Simulation summary

* delafossite CuScO2 [R-3m]: DFT (PBE) unit cell volume (hexagonal axes, 12 atoms) 156.8 Å³, volume per atom 13.06 Å³
* rhombohedral La₂CaBaO₂F₆ [R3m, #160]: DFT (r2SCAN) volume of the unit cell (hexagonal axes) 583.9 Å³, number of atoms in the cell 36, volume per atom 16.22 Å³
* monoclinic ScAsS [P2₁/m, #11]: DFT (r2SCAN) conventional cell volume (6 atoms) 109.3 Å³, volume per atom 18.21 Å³
* Mo2CoNi [I4/mmm]: DFT-LDA unit cell volume (8 atoms) 98.60 Å³